DFT results

According to r2SCAN+rVV10, C16H28N2O16S2 (P-1) has an energy above hull (E_hull) of 126 meV per atom, a cohesive energy of 4.57 eV atom⁻¹ and a D_calc of 1.66 g cm⁻³.
At the r2SCAN with HSE06 band edges level, In on Zn's site in α-ZnP2O6 (C2/c) (remark: further charges may be stable) shows a zero-phonon line for hole capture in charge state -1 of 5.76 eV, a relaxation energy for hole capture in charge state -1 of 1.49 eV, an average vibrational quantum for hole capture by a center of charge -1 of 63 meV, a lower limit on the Huang–Rhys factor for hole capture by a center of charge -1 of 23.9, a classical activation barrier to radiationless hole capture at a centre of charge -1 of 3.04 eV and a luminescence band maximum for radiative capture of a hole by the defect with charge -1 of 4.26 eV.
At the r²SCAN level, the calcium copper gold silicide Ca2CuAu4Si3 (P-4m2) shows a position of the reflectivity dip of 560 nm and a reflectivity at the dip of 50 %.
At the r2SCAN + spin-orbit coupling level, electron transport in magnesium mercury zinc selenide MgHgZn2Se4 (I-42m) shows a maximum power factor divided by relaxation time at room temperature of 1.4 ×10¹⁰ W/(m K² s), a maximum power factor divided by relaxation time at 600 K of 3.9 ×10¹⁰ W/(m K² s) and a maximum power factor divided by relaxation time at 900 K of 7.0 ×10¹⁰ W/(m K² s).
According to r²SCAN, the gold lead phosphide Au2PbP2 (Cmcm) has a resistivity × MFP, worst axis of 19.4 ×10⁻¹⁶ Ω m².
According to GGA-PBEsol, Ba2Y2Bi2S (I4/mmm) has a volume of 33.6 Å³/atom.
According to r²SCAN, Zr3TaCr8 intermetallic (R3m) has an E_form of 0.14 eV atom⁻¹.
According to HSE, the hafnium iridium nitride Hf6IrN4 (Cmcm) has a calculated electronic band gap of 0.00 eV.
At the r²SCAN level, the lutetium copper silicide LuCuSi (P63/mmc) shows a bandwidth of hyperbolic dispersion of 0.17 eV and an avg. Im ε_inter for λ from 800 to 2500 nm of 33.
According to r2SCAN+U+rVV10, the cesium chromium vanadium iodide CsCrVI6 (P312) has a Cr quadrupolar coupling constant C_Q (absolute value) of 0.942 MHz, a highest Cr NQR frequency of 0.471 MHz, a principal component of the electric field gradient at the vanadium site of 0.30 ×10²¹ V/m², an EFG asymmetry (V) of 0.00, a V quadrupolar coupling constant C_Q (absolute value) of 0.379 MHz and a highest V NQR frequency of 0.081 MHz.
According to r²SCAN, Pd6AuZn2 intermetallic (P42/mnm) has a ħω_p (intraband, unscreened) of 4.14 eV, a smallest eigenvalue of the unscreened plasma frequency tensor of 2.99 eV, a plasmonic quality factor −ε_1/ε_2 at 633 nm of 0.42, an absorptance averaged over the solar spectrum in the opaque limit of 35 %, a daylight transmittance of a 10 nm film of 25 % and a bandwidth of hyperbolic dispersion of 0.00 eV.
According to r²SCAN, the zirconium rhodium silicide Zr4RhSi (I422) has a magnetic moment per atom of 0.00 Bohr magnetons per atom.